DFT results

BaTaSbO6 in P-31c was studied in r²SCAN, where its static dielectric constant κ equals 12.